{"formula": "Ce3ScHf2P6", "sg": "C2/m", "xc": "r2SCAN meta-GGA", "DOS at EF with SOC [per eV per atom]": 0.79}
{"formula": "NaZr3Te6", "sg": "P-3m1, #164", "xc": "r2SCAN+rVV10", "DOS at EF with SOC [per eV per atom]": 0.36}
{"formula": "Y2Au3Ga6", "sg": "P-62m, #189", "xc": "r2SCAN meta-GGA", "DOS at EF with SOC [per eV per atom]": 0.37}
{"formula": "Hf2ZnAl2", "sg": "C2/m, #12", "xc": "r2SCAN meta-GGA", "DOS at EF with SOC [per eV per atom]": 0.52, "cohesive energy per atom with spin-orbit coupling (SOC) [eV atom⁻¹]": 4.52}
{"formula": "Rb3Pb2CeSe6", "sg": "C2/m, #12", "xc": "r2SCAN+rVV10", "DOS at EF with SOC [per eV per atom]": 0.56}
{"formula": "Y2PtAu", "sg": "P21/m, #11", "xc": "r2SCAN meta-GGA", "DOS at EF with SOC [per eV per atom]": 0.52}
{"formula": "Hf4ZrZn5", "sg": "P4/mmm, #123", "xc": "r2SCAN meta-GGA", "DOS at EF with SOC [per eV per atom]": 0.21, "cohesive energy per atom with spin-orbit coupling (SOC) [eV atom⁻¹]": 3.96}
{"formula": "Mg2Ir5AlB2", "sg": "P4/mbm, #127", "xc": "r2SCAN meta-GGA", "DOS at EF with SOC [per eV per atom]": 0.26, "cohesive energy per atom with spin-orbit coupling (SOC) [eV atom⁻¹]": 5.78}
{"formula": "Sc3Hf2In3", "sg": "Immm, #71", "xc": "r2SCAN meta-GGA", "DOS at EF with SOC [per eV per atom]": 0.63}
{"formula": "Ca4Pd3Bi8", "sg": "P-4m2", "xc": "r2SCAN+rVV10", "DOS at EF with SOC [per eV per atom]": 0.50}
{"formula": "YbP5", "sg": "P21, #4", "xc": "r2SCAN meta-GGA", "DOS at EF with SOC [per eV per atom]": 0.58}
{"formula": "SnVO2", "sg": "R-3m, #166", "xc": "r2SCAN meta-GGA", "DOS at EF with SOC [per eV per atom]": 0.23}